Computed values

[r2SCAN] D03 GaFe3 [Fm-3m, cubic], (331) slab: γ_surf = 2.01 J m-2
[r2SCAN] FeCo3S4 [P-43m, cubic], (100) slab, a half-occupied layer of Co termination above 2 S: γ_surf = 0.43 J m-2
[r²SCAN+rVV10] CaB2C6 [Fmm2, orthorhombic], (010) slab: γ_surf = 1.11 J m-2
[r2SCAN] MnAg2SiSe4 [Pc, monoclinic], (10-1) slab: γ_surf = 0.35 J m-2
[r²SCAN+rVV10] rubidium tetrathiomolybdate [Pnma, orthorhombic], (010) slab: γ_surf = 0.26 J m-2
[r²SCAN+rVV10] MnAsS4 [C2/m], (100) surface, ending in 2 S over MnAs: γ_surf = 0.16 J m-2
[r2SCAN] Fe8Nb3Zr [I-42d, tetragonal], (101) slab: γ_surf = 2.65 J m-2
[PET-MAD-S 1.6+D3(BJ) (machine-learned potential)] indium(III) sulfide [Imm2, orthorhombic], (100) slab, slab thickness = 11.8 Å: γ_surf = 0.55 J m-2